compound & space group & system & method & surface electron affinity [eV] \\
\hline
Ca1 Cr1 F7 Sr1(100) surface & No. 62 & top layer F, then CaF$_{4}$, from the bulk band edges & DFT-HSE06 & 2.11 \\